Computed values

- monoclinic ordered Hg$_{0.5}$Cd$_{0.5}$O (#12), small hole polaron: r²SCAN (remark: The perfect crystal gains by a distortion that a defect or a carrier set off in another calculation, so it is probably unstable at 0 K, and these numbers are for the undistorted form; no self-trapped carrier was found) trapping energy 0.00 eV
- tetragonal Mg$_3$BN$_3$ (magnesium boron nitride) (#123), electron self-trapping: r²SCAN (remark: no self-trapped carrier was found) trapping energy 0.00 eV
- tetragonal BeCdGe$_2$P$_4$ (#82), small hole polaron: r²SCAN (remark: no self-trapped carrier was found) trapping energy 0.00 eV
- monoclinic AsInSe$_3$ (#12), small hole polaron: r2SCAN+rVV10 (remark: no self-trapped carrier was found) trapping energy 0.00 eV
- Ga2SbAs (I-42d), self-trapped electron: r2SCAN+rVV10 (remark: no self-trapped carrier was found) trapping energy 0.00 eV
- monoclinic C$_7$Y$_4$ (#14), small hole polaron: r²SCAN (remark: no self-trapped carrier was found) trapping energy 0.00 eV
- hexagonal O$_9$Sr$_4$Ta$_2$ (#176), electron self-trapping: r²SCAN trapping energy 0.85 eV, depth of the level below the bottom of the conduction band 2.17 eV, lattice distortion energy 1.32 eV
- monoclinic Cd$_2$HgSe$_3$ (#9), electron self-trapping: r2SCAN+rVV10 (remark: no self-trapped carrier was found) trapping energy 0.00 eV
- β-potassium bismuth sulfide, electron self-trapping: r2SCAN+rVV10 (remark: no self-trapped carrier was found) trapping energy 0.00 eV
- Y3ONS2 (C2/m), self-trapped hole: r²SCAN trapping energy 0.12 eV, energy level above the valence band maximum 0.68 eV, lattice distortion energy 0.56 eV, hopping barrier 0.09 eV
- monoclinic TiAs$_2$O$_7$ (titanium pyroarsenate) (#15), small hole polaron: r²SCAN trapping energy 0.76 eV, energy level above the valence band maximum 2.09 eV, lattice distortion energy 1.33 eV, hopping barrier 0.40 eV
- Rb2SrThS4 (P2/m), self-trapped electron: r2SCAN+rVV10 (remark: no self-trapped carrier was found) trapping energy 0.00 eV
- Zn2TeS (Cm), self-trapped electron: r²SCAN (remark: no self-trapped carrier was found) trapping energy 0.00 eV
- tetragonal AgBaFSe (#129), small hole polaron: r²SCAN (remark: no self-trapped carrier was found) trapping energy 0.00 eV
- Sr3SiO (Pnma), self-trapped hole: r2SCAN+rVV10 (remark: no self-trapped carrier was found) trapping energy 0.00 eV
- Y$_3$Ga$_5$O$_{12}$ garnet, electron self-trapping: r²SCAN (remark: no self-trapped carrier was found) trapping energy 0.00 eV